Calculated properties

[PBE] Sn₂GeSi in C2/m: unit-cell volume = 458.3 Å³, number of formula units Z = 4, volume per atom = 28.64 Å³
[rVV10] Ge₂VSbSe₅ in P3m1: unit-cell volume = 216.9 Å³, number of formula units Z = 1
[r2SCAN+rVV10] InNpI₆ in C2: unit-cell volume = 677.1 Å³, number of atoms in the cell = 16
[MACE-MPA-0 (machine-learned potential)] ZrAgSi in I4/mmm: unit-cell volume = 214.7 Å³, number of atoms in the cell = 12
[rSCAN] zinc-blende GaN in F-43m: unit-cell volume (Z = 4) = 93.51 Å³, volume per atom = 11.69 Å³
[r2SCAN] HfMnAs₂ in P-6m2: unit-cell volume (8 atoms) = 151.3 Å³
[r2SCAN+U] CuFeO2F in P4/nmm: unit-cell volume = 115.6 Å³, number of formula units Z = 2, volume per atom = 11.56 Å³
[PBE] Pb₂HfTiO₆ in P4mm: unit-cell volume = 138.9 Å³, number of formula units Z = 1
[PBEsol] RbCdCO₃F in P-6m2: unit-cell volume (Z = 1) = 101.9 Å³
[r2SCAN] Sc₂Pt₂Al in P4/mbm: unit-cell volume = 182.3 Å³, number of formula units Z = 2, volume per atom = 18.23 Å³
[r2SCAN] Al₂B₃O₇(OH) in Fmm2: unit-cell volume (112 atoms) = 793.0 Å³
[PET-MAD-S 1.6 (machine-learned potential)] Ti3Mo3Au2 in R32: unit-cell volume (hexagonal axes) = 381.4 Å³, number of atoms in the cell = 24
[r2SCAN+rVV10] Ge₅Te₄Se in C2/m: unit-cell volume = 504.8 Å³, number of atoms in the cell = 20
[r2SCAN] VTaNbC₃ in Cm: unit-cell volume (12 atoms) = 125.6 Å³
[r2SCAN] Y₄Cd₃In in R-3m: unit-cell volume (hexagonal axes) = 628.3 Å³, number of atoms in the cell = 24
[r2SCAN] LiScPb₂O₆ in R3: unit-cell volume (hexagonal axes) = 376.6 Å³, number of atoms in the cell = 30, volume per atom = 12.55 Å³
[r2SCAN] FeO2 in P42/mnm: unit-cell volume = 59.70 Å³, number of formula units Z = 2
[optB86b-vdW] Pb₄GeTe₅ in R-3m: unit-cell volume (hexagonal axes, 30 atoms) = 984.3 Å³, volume per atom = 32.81 Å³
[PET-OMat-S (machine-learned potential)] Pb₃SiSe in P3m1: unit-cell volume (Z = 1) = 155.0 Å³
[rev-vdW-DF2] GaAl₃As₄ in P3m1: unit-cell volume = 186.4 Å³, number of formula units Z = 1
[r2SCAN+U] BaLaMnFeO₆ in R3: unit-cell volume (hexagonal axes, Z = 3) = 361.2 Å³
[r2SCAN] B2CN in P-4m2: unit-cell volume = 25.08 Å³, number of atoms in the cell = 4
[optB88-vdW] Ti₂ZrS₅Se in P3m1: unit-cell volume = 188.9 Å³, number of atoms in the cell = 9
[PBEsol] Bi2S2Te in I4/mmm: unit-cell volume (Z = 2) = 267.8 Å³, volume per atom = 26.78 Å³